Computed values

With DFT (r2SCAN), we obtain for AlFe2Zr2 (Immm, no. 71) (uniaxially strained by +3% along [100]) a largest Al–ligand distance in the first coordination shell of 2.589 Å and a mean strain normal to the load axis of -0.999 %.